[DFT-PBEsol] Al2As3In4P3 (P3m1), same cell size and shape as In4Ga2P3As3: elastic constant C13 = 36.89 GPa, elastic constant C33 = 126.5 GPa, elastic constant C44 = 28.05 GPa, ν_VRH = 0.288, polycrystalline longitudinal sound velocity = 4.877 km/s, polycrystalline transverse sound velocity = 2.659 km/s
[PET-OMat-S (machine-learned potential)] Co3PtSi4Zr2 (P-4m2): E_form = -0.8 eV/atom